BaCaAu2Zn2 (space group P-3m1) by r2SCAN (remark: metallic, and in good metals electrons carry most of the heat) -> ratio of bulk modulus to shear modulus 4.09, compressional wave velocity 2.91 km/s, S-wave velocity VS 1.25 km/s, Debye velocity 1.41 km/s, characteristic Debye temperature Θ 144 K, minimum lattice thermal conductivity 0.36 W/m·K
Ba2 S3 Sr1 (space group P-3m1, #164), hole-type charge carriers by HSE06 with spin–orbit coupling -> maximum PF/τ at 300 K 17 ×10¹⁰ W/(m K² s), maximum PF/τ at 600 K 49 ×10¹⁰ W/(m K² s), maximum PF/τ at 900 K 69 ×10¹⁰ W/(m K² s)